crystal  space group  system  method  remark  result
Ni₂LaGe₂  I4/mmm  -  HSE06  -  mean density of states in a window of roughly ±0.4 eV centred on EF 0.534 states/eV per atom
ScHf2Fe9  R-3m  +4.5% biaxial strain in the (0001) plane, other dimensions held  PBEsol  -  mean density of states in a window of roughly ±0.4 eV centred on EF 0.937 states/eV per atom; spin polarisation of the electronic states near the Fermi level -1.97 %; maximum local spin moment 2.217 Bohr magnetons; ⟨σ∥⟩ (tension positive) 12.62 GPa
WReTe₄  P3̄m1  -  LDA  -  mean density of states in a window of roughly ±0.4 eV centred on EF 0.555 states/eV per atom; maximum local spin moment 0.000 Bohr magnetons
PtNbGe  Pnma  -  r2SCAN  -  mean density of states in a window of roughly ±0.4 eV centred on EF 0.552 states/eV per atom
AlCuPtTi  F4̄3m  Ti_Pt⁰, 32-atom cell  r2SCAN+SOC  -  mean density of states in a window of roughly ±0.4 eV centred on EF 0.615 states/eV per atom
La₈Sb₃As₂S₃  C2/m  -1% uniaxial strain along [001]  optB88-vdW  -  mean density of states in a window of roughly ±0.4 eV centred on EF 0.396 states/eV per atom
Au₂PtCuLa₂Ge₄  C222  -  optB88-vdW  -  mean density of states in a window of roughly ±0.4 eV centred on EF 0.358 states/eV per atom
La₆GeBi₂Te₃  C2/m  Ge_Te⁰ (site 2 of 2), 36-atom cell  PBEsol  -  mean density of states in a window of roughly ±0.4 eV centred on EF 0.344 states/eV per atom
SnNiNb  F4̄3m  V_Nb⁰, 24-atom cell  HISS  -  mean density of states in a window of roughly ±0.4 eV centred on EF 0.411 states/eV per atom
rock-salt InAs  Fm-3m  -  TASK  -  mean density of states in a window of roughly ±0.4 eV centred on EF 0.464 states/eV per atom
MgZn2-type Ni₂U  -  U_Ni⁰ (site 2 of 2), 36-atom cell  PBEsol  doubtful  mean density of states in a window of roughly ±0.4 eV centred on EF 1.849 states/eV per atom; M_tot per cell 11.61 Bohr magnetons; maximum local spin moment 1.099 Bohr magnetons
TiWSi₂C₄  P3m1  Sn_Si (site 2 of 2), 25% Sn  LAK  -  mean density of states in a window of roughly ±0.4 eV centred on EF 0.277 states/eV per atom
NiK₄O₄  C2/m  no spin  r2SCAN-L  -  mean density of states in a window of roughly ±0.4 eV centred on EF 1.213 states/eV per atom
La6PAs5  C2/m  -  PBEsol  -  mean density of states in a window of roughly ±0.4 eV centred on EF 0.180 states/eV per atom
Zr₂Mg  C2/m  Na_Zr, 1 in 24  r2SCAN  -  mean density of states in a window of roughly ±0.4 eV centred on EF 0.757 states/eV per atom
In₅Al₃Pd₂Ce  Cm  -  MGGAC  -  mean density of states in a window of roughly ±0.4 eV centred on EF 0.325 states/eV per atom; spin polarisation of the electronic states near the Fermi level 25.59 %; maximum local spin moment 1.076 Bohr magnetons
FeNiZn4CdAg  Pmm2  2 + 2 superlattice  r2SCAN  -  mean density of states in a window of roughly ±0.4 eV centred on EF 0.414 states/eV per atom; spin polarisation of the electronic states near the Fermi level -21.47 %; maximum local spin moment 2.726 Bohr magnetons
Ga₂Au₃Ca  Cmmm  -  r2SCAN+SOC  -  mean density of states in a window of roughly ±0.4 eV centred on EF 0.329 states/eV per atom
Ru₅V₃  Pbam  -  HISS  -  mean density of states in a window of roughly ±0.4 eV centred on EF 0.274 states/eV per atom
Fe₄TaHf  P3̄m1  -  r2SCAN  doubtful: two programs disagree under PBEsol  mean density of states in a window of roughly ±0.4 eV centred on EF 0.688 states/eV per atom
PtIr₃Zr₂Si₄  P4̄m2  Zr_Ir⁰ (4-fold site), 40-atom cell  PBEsol  -  mean density of states in a window of roughly ±0.4 eV centred on EF 0.373 states/eV per atom
In₃Sc₂Mg  P2/m  -  PBEsol  -  mean density of states in a window of roughly ±0.4 eV centred on EF 0.629 states/eV per atom
Rh₃RuZr₄  Amm2  -  r2SCAN+D3(BJ)  -  mean density of states in a window of roughly ±0.4 eV centred on EF 0.452 states/eV per atom
SnPb₅S₅Te  P3m1  -  WC  -  mean density of states in a window of roughly ±0.4 eV centred on EF 0.087 states/eV per atom